CaCuRhO$_{4}$ (C2/c) / r2SCAN+U / energy above hull 66 meV/atom / density 5.50 g/cm³
NdRhIn$_{2}$ (Cmcm) / r2SCAN, at 300 K with vibrations / volume at 300 K with vibrations by r2SCAN 22.84 Å³ per atom